Ti6IrPd in I4/mmm by r2SCAN => unscreened Drude plasma frequency ħω_p 3.41 eV, lowest principal unscreened plasma frequency 2.56 eV, lowest plasmon excitation energy 10.45 eV, plasmonic quality factor −ε$_1$/ε$_2$ at 633 nm 0.19, solar energy absorption of an opaque layer 39 %, T$_{vis}$ of a 10 nm film 25 %
Ti$_3$Co$_2$Au$_3$ intermetallic in P-62m, (10-10) surface plane, 5.9 Å film by HSEsol => electronic DOS in a window of about ±0.2 eV centered on the Fermi energy 0.561 states/eV per atom
Au5GaAl in Imma by r2SCAN => unscreened Drude plasma frequency ħω_p 5.91 eV, plasmonic quality factor −ε$_1$/ε$_2$ at 633 nm 1.6, solar energy absorption of an opaque layer 20 %, T$_{vis}$ of a 10 nm film 29 %, width of the hyperbolic region 0.00 eV, interband ε$_2$ averaged over 800–2500 nm 61
CaYAgS$_3$ (calcium yttrium silver sulfide) in C2/m by r2SCAN => electron effective mass 0.45 m_e
Rh$_2$Cm$_2$O$_7$ in Fd-3m by r2SCAN => N(E$_F$) 0.28 per eV per atom
Mn$_2$SnS$_4$ (manganese tin sulfide) in Cmmm by r2SCAN => computed band gap 0.62 eV
Ag$_2$CdI$_4$ (silver cadmium iodide) in I-42m by r2SCAN+rVV10 => square root of the c-axis mean-square displacement (MSD) of Ag at 298 K 0.225 Å, Ag RMS displacement ⊥ c at 298 K 0.237 Å, square root of the c-axis mean-square displacement (MSD) of Cd at 298 K 0.188 Å, Cd RMS displacement ⊥ c at 298 K 0.201 Å, square root of the c-axis mean-square displacement (MSD) of I at 298 K 0.191 Å, I RMS displacement ⊥ c at 298 K 0.187 Å
Mg2Nb2O7 in P-1 by r2SCAN => C45 -6.5 GPa, C46 -3.7 GPa, C56 9.5 GPa
RbLiPtF$_6$ (rubidium lithium platinum fluoride) in P312 by HSE06 => lowest zone-center optical phonon frequency (negative if imaginary) 59.01 1/cm
HgBe$_2$SSe$_2$ in Cmc2$_1$ by PET-MAD-S 1.6 (machine-learned potential) => lowest zone-center optical phonon frequency (negative if imaginary) 40.90 1/cm
TiNb3Ir4 in P4/mmm by r2SCAN => compression modulus 268 GPa
YPdAs in P63mc, (11-20) surface, 6.4 Å film by r2SCAN => surface ionization potential (IP) 4.20 eV
wurtzite ZnO, H–Si complex ($\mathrm{H_{i}}$–$\mathrm{Si_{Zn}}$) by HSE06 => total magnetic moment in charge state +3 0 μB, total magnetic moment in charge state +1 0 μB
BaCaCdP$_2$ (barium calcium cadmium phosphide) in Cmc2$_1$ by r2SCAN => electron effective mass 0.38 m_e
YNbFe$_2$ intermetallic in P4/mmm by r2SCAN + spin-orbit coupling => orbital contribution to the Y magnetic moment with spins oriented along the c axis -0.003 μB, orbital contribution to the Nb magnetic moment with spins oriented along the c axis -0.009 μB, orbital contribution to the Fe magnetic moment with spins oriented along the c axis 0.046 μB, μ$_{orb}$ of Y (spins ∥ b) -0.003 μB, μ$_{orb}$ of Nb (spins ∥ b) -0.014 μB
ScCsGeS3 in P2_1/m, evaluated at temperature T = 600 K by r2SCAN+rVV10 => 50% quantile of the κ$_L$-weighted phonon frequency distribution 48 1/cm, 90% quantile of the κ$_L$-weighted phonon frequency distribution 189 1/cm